Calculated properties

With BEEF-vdW, we obtain for Cs2ZnGe3S8 (space group P21/c) (remark: it relaxed far from the starting structure) a cell volume V (56 atoms) of 1710 Å³ and a volume per atom of 30.54 Å³.
Calculations on C₉H₃F₅O₂ (space group P1̄, no. 2) with r²SCAN+rVV10 yield a cell volume (Z = 2) of 391.4 Å³ and a volume per atom of 10.30 Å³.
With MS2, we obtain for TiMo (space group Pm-3m) a unit-cell volume (Z = 1) of 31.21 Å³.
Calculations on BaPt₂As (space group I4̄2d, no. 122) with r²SCAN yield a cell volume V (Z = 4) of 442.4 Å³.
With r²SCAN, we obtain for ScH3 (space group P63/mmc) a conventional cell volume (Z = 2) of 59.12 Å³ and a volume per atom of 7.390 Å³.
With r²SCAN, we obtain for CoPtAg2Al4 (space group P4mm) a cell volume V (8 atoms) of 116.6 Å³.
Calculations on tetragonal thallium monoselenide with PET-OMat (a learned potential that was trained on PBE), at its own relaxed structure and not DFT's yield a unit cell volume (Z = 8) of 486.1 Å³.
With AM05, we obtain for CdZn₃S₃Se (space group R3m, no. 160) a unit cell volume (hexagonal axes) of 516.7 Å³ and a number of formula units Z of 3.
With r²SCAN, we obtain for ZnW₂O₅ (space group P3m1, no. 156) a unit cell volume (64 atoms) of 716.2 Å³.
Calculations on VMo₂NbO₈ (space group Pmmm, no. 47) with r²SCAN (remark: doubtful) yield a conventional cell volume (Z = 1) of 130.7 Å³ and a volume per atom of 10.89 Å³.
Calculations on CsNiF₅ (space group Immm, no. 71) with r²SCAN+rVV10 yield a conventional cell volume of 214.6 Å³, a number of atoms in the cell of 14 and a volume per atom of 15.33 Å³.
Calculations on KTlO (space group C2/m) with r²SCAN yield a volume of the unit cell (Z = 4) of 281.7 Å³ and a volume per atom of 23.47 Å³.
Calculations on Ca₃Rh₂Bi₃ (space group Cmcm, no. 63) with r²SCAN+rVV10 yield a volume of the unit cell of 804.2 Å³, a number of atoms in the cell of 32 and a volume per atom of 25.13 Å³.
With MACE-MPA-0 (machine-learned potential), we obtain for mercuric sulfate (space group F4̄3m, no. 216) a cell volume V (24 atoms) of 632.3 Å³.
Calculations on Ca₃In₂O₆ (space group Pmc2₁, no. 26) with r²SCAN yield a volume of the conventional unit cell (Z = 4) of 583.4 Å³ and a volume per atom of 13.26 Å³.
With GGA-PBEsol, we obtain for Mg3Zn3Se4Te2 (space group P3m1) a unit cell volume (Z = 1) of 315.1 Å³ and a volume per atom of 26.26 Å³.